Calculations on holes in SrMg2BiSb (space group P3m1) with r²SCAN+SOC (remark: The undoped crystal's own electrons and holes change the coefficient by 10 μV/K or more up to 10¹⁸ per cm³ at 900 K, and the second set's often at heavier doping and lower temperature too. Those values hang on the gap, and on giving electrons and holes the same relaxation time. r2SCAN usually makes a gap too narrow. HSE06 gives these bands a gap of 0.86 eV) yield a maximum S²σ/τ at room temperature of 3.9 ×10¹⁰ W/(m K² s), a maximum S²σ/τ at 600 K of 12 ×10¹⁰ W/(m K² s) and a maximum S²σ/τ at 900 K of 21 ×10¹⁰ W/(m K² s).

Calculations on negative charge carriers (e⁻) in Pb₂O₃ (dilead trioxide) (space group Cmcm, #63) with r²SCAN+SOC yield a maximum S²σ/τ at room temperature of 2.9 ×10¹⁰ W/(m K² s) and a maximum S²σ/τ at 900 K of 15 ×10¹⁰ W/(m K² s).

Calculations on an intermetallic CaIrSn₂(0 1 0) slab (space group Cmcm, #63) (Ca termination above 2 Sn) with r²SCAN yield a surface energy of 0.74 J/m².

Calculations on Cs₂ZnGe₃S₈ (space group P2₁/c, #14) with PBE+D3 (remark: it relaxed far from the starting structure) yield a ΔEf of -0.76 eV/atom.

With r²SCAN, we obtain for RbK₂Gd(AsO₄)₂ (space group P3̄m1, #164) a Gd 4f PDOS per atom integrated over occupied states of 7.1, a DOS-weighted average of E − E_VBM over occupied Gd 4f states of -2.31 eV, an As 4s PDOS per atom integrated over occupied states of 0.5, a DOS-weighted average of E − E_VBM over occupied As 4s states of -7.84 eV, an As 4p PDOS per atom integrated over occupied states of 1.2 and a DOS-weighted average of E − E_VBM over occupied As 4p states of -4.31 eV.

Calculations on a F(O)-Ti(Ga) pair in beta-gallium sesquioxide (space group C2/m, #12) with PBE0 yield a (2+/+) defect level above the top of the valence band of 3.25 eV.

With r²SCAN, we obtain for RbSrH₂F (space group P4/mmm, #123) a computed direct band gap of 3.14 eV.

With r²SCAN, we obtain for Rb3NaRu2O8 (space group P-3m1) an energy above the convex hull of 1 meV/atom, a crystal binding energy relative to isolated atoms of 4.23 eV/atom and a crystal density of 4.03 g/cm^3.

With HSE, we obtain for RbSrCeCl6 (space group P-31c) a computed Eg of 4.86 eV.

With HSE, we obtain for CoSn₂ (cobalt distannide) (space group I4/mcm, #140) (ε = +3% along [110], all other strain components zero) a lowest optical-branch frequency at the BZ center (negative for an imaginary mode) of 93.61 cm⁻¹.

With HSE06+SOC, we obtain for the interface of Zn₀.₈₁₂₅Cd₀.₁₈₇₅Se₀.₃₁₂₅Te₀.₆₈₇₅ with CdS₁₋ₓTeₓ (x = 0.5625), coherently strained to (001)-oriented GaSb a conduction band step from the first layer to the second layer of -0.505 eV, a valence band step from the second layer to the first layer of 0.151 eV, a computed band gap Eg of the first layer of 1.571 eV and a computed band gap Eg of the second layer of 1.217 eV.

With r²SCAN+rVV10, we obtain for Cs₂ZrI₄Cl₂ (space group C2/m, #12) an energy above the convex hull of 27 meV/atom, a crystal binding energy relative to isolated atoms of 3.53 eV/atom, a crystal density of 4.41 g/cm^3 and a formation energy with SOC of -1.745 eV/atom.

Calculations on Ag₆P₂O₆SeS (space group R3, #146) with r²SCAN yield a volume of 16.9 Å³/atom.

Calculations on Mo2GaC MAX phase (space group P63/mmc) with GGA-PBEsol yield a bulk modulus B of 208 GPa.

Calculations on TbPO₄ (terbium(III) phosphate) (space group I4₁/amd, #141) with r²SCAN with HSE06 band edges (remark: only lower bounds) yield a p-type doping limit above the VBM of 0.69 eV and a depth of the n-type pinning level below EC of 1.78 eV.

Calculations on YOF (yttrium oxide fluoride) (space group Pnma, #62) with r²SCAN yield a first moment of the normalized yttrium partial phonon density of states of 191 cm⁻¹, a first moment of the normalized oxygen partial phonon density of states of 418 cm⁻¹ and a first moment of the normalized fluorine partial phonon density of states of 298 cm⁻¹.